Calculations on Pb5SnTe6 (space group C2/m) with r²SCAN yield a unit cell volume of 827.6 Å³, a number of formula units Z of 2 and a volume per atom of 34.48 Å³. With PBE, we obtain for Al3GaIn2P6 (space group Cm) a conventional cell volume of 541.5 Å³ and a number of formula units Z of 2. With r2SCAN+rVV10, we obtain for CsI6RbSn2 (space group Pmn21) a cell volume V of 885.8 Å³ and a number of formula units Z of 2. Calculations on chalcopyrite BCuS2 with r2SCAN+rVV10 yield a unit cell volume (Z = 4) of 223.0 Å³. Calculations on C4Nb2WZr (space group R3m) with LDA yield a unit cell volume (hexagonal axes) of 266.6 Å³ and a number of formula units Z of 3. With r2SCAN+D3(BJ), we obtain for AgAuBr2Cl2 (space group P-1) a conventional cell volume (Z = 2) of 312.2 Å³. With r2SCAN+rVV10, we obtain for Br3CrIn (space group C2/c) a volume of the unit cell (Z = 4) of 580.2 Å³. Calculations on alpha-O7Si2Y2 (space group P-1) with r2SCAN+rVV10 yield a unit cell volume (44 atoms) of 534.2 Å³. Calculations on Ni2RbS3 (space group R-3m) with r²SCAN yield a unit cell volume (hexagonal axes, 36 atoms) of 767.9 Å³. With r²SCAN, we obtain for Ge2O7Si2 (space group P21) a cell volume (Z = 2) of 335.7 Å³. With MACE-MPA-0 (machine-learned potential), we obtain for θ-Ni2Si a unit cell volume (Z = 2) of 65.87 Å³. Calculations on O3RbTa (space group R-3) with r²SCAN yield a unit-cell volume (hexagonal axes, 30 atoms) of 489.6 Å³ and a volume per atom of 16.32 Å³.